DFT results

Zn5Cd3S5Se3 (P3m1), on the lattice of Mg3Zn5S5Se3; r2SCAN; min. optical phonon freq. at Γ (imag. as negative) 21.62 1/cm; average high-frequency dielectric constant 5.808; n∞ (orientational average) 2.410
monoclinic BiS2 (10-1)/rhombohedral YOF (01-12) junction; r²SCAN+rVV10 with HSE06 band edges; barrier height for holes going from BiS2 to YOF 2.52 eV; barrier height for electrons going from YOF to BiS2 -2.72 eV
Ni2Rh4Ti2B (I4/mmm), +1% uniaxial strain along [110]; r2SCAN; electronic DOS in a window of about ±0.2 eV centered on the Fermi energy 0.644 states/eV per atom; strain energy 0.908 meV/atom; longitudinal stress in uniaxial tension (+) or compression (−) 2.269 GPa
Mn2NiS4 (Fd-3m); HSE06; computed bandgap Eg for a single spin orientation 1.70 eV
Al36.1Si7.9O28N28 glass; r²SCAN+rVV10 (remark: a learned potential made the glass; this method failed its lab check; its conductivities tend to be low); harmonic (Allen-Feldman) thermal conductivity at 600 K 1.86 W/m·K
Zn2AuSc (Fm-3m); r2SCAN; C_abs/V of a small sphere in water (400–700 nm) 19 μm²/μm³; C_abs/V of a small sphere in water (700–1350 nm) 7.0 μm²/μm³
AuAg3Ca4 (P4/mmm); r2SCAN; computed band-gap energy 0.00 eV
BiCaSr2O6 (C2/m); r2SCAN; strontium electric field gradient (Vzz) -4.69 ×10²¹ V/m²; asymmetry parameter η of the Sr EFG tensor 0.42; magnitude of the Sr quadrupole coupling constant 34.6 MHz; max. NQR freq. (Sr) 5.68 MHz; calcium electric field gradient (Vzz) -1.24 ×10²¹ V/m²; asymmetry parameter η of the Ca EFG tensor 0.69
Bi2SnAs2S7 (Cm); PBEsol; ρ 5.656 g/cc; average nearest-neighbour interatomic distance 2.552 Å; unit-cell edge length a 12.50 Å; b lattice parameter 3.794 Å; unit-cell parameter c 11.54 Å; β (conventional cell) 102.2 degrees
Ga2Bi2BaO7 (C2), at 300 K; r2SCAN; phonon thermal conductivity along the a axis 1.8 W/m·K; lattice contribution to the b-axis thermal conductivity 1.4 W/m·K; lattice part of the thermal conductivity along c 1.3 W/m·K
MgCa2F6 (P4_2/mnm); r2SCAN; m* of holes parallel to the (001) plane 5.5 mₑ; effective mass of holes in the c direction 5.5 mₑ
RbKZnSn (P21/m); r2SCAN; computed band-gap energy 0.52 eV
SbSiSe3 (R-3), n-type conduction; r²SCAN+SOC (remark: The undoped crystal's own electrons and holes change the coefficient by 10 μV/K or more up to 10¹⁸ per cm³ at 900 K, and the second set's often at heavier doping and lower temperature too. Those values hang on the gap, and on giving electrons and holes the same relaxation time. r2SCAN usually makes a gap too narrow. HSE06 gives these bands a gap of 0.89 eV); Seebeck coefficient at 300 K and a carrier concentration of 1e+18 cm⁻³ -295 uV/K; Seebeck coefficient at 300 K and a carrier concentration of 1e+19 cm⁻³ -126 uV/K; Seebeck coefficient at 300 K and a carrier concentration of 1e+20 cm⁻³ -76 uV/K; Seebeck coefficient at 300 K and a carrier concentration of 1e+21 cm⁻³ -56 uV/K
Ba3Na3Sb2As (P-62m); HSE06; computed min. direct gap 1.25 eV; computed SOC-corrected band gap 1.18 eV; computed SOC-corrected minimum direct gap 1.18 eV
potassium metatitanate (K2TiO3) (Cmcm), p-type carriers; HSE06+SOC; Seebeck coefficient at 900 K and a carrier concentration of 1e+18 cm⁻³ 824 uV/K; Seebeck coefficient at 900 K and a carrier concentration of 1e+19 cm⁻³ 626 uV/K; Seebeck coefficient at 900 K and a carrier concentration of 1e+20 cm⁻³ 428 uV/K; Seebeck coefficient at 900 K and a carrier concentration of 1e+21 cm⁻³ 234 uV/K
magnesium gallate (MgGa2O4) (Cm); r2SCAN; Ga–O nearest-neighbor distance 1.85 Å; Mg–O nearest-neighbor distance 1.95 Å